{"formula": "3R-NbSe2", "xc": "r²SCAN+D3(BJ)", "unit cell volume (hexagonal axes, 9 atoms) [Å³]": 198.4}
{"formula": "Pt3Ni2Al", "sg": "Cmmm", "xc": "EAM (force field)", "unit cell volume (24 atoms) [Å³]": 322.7}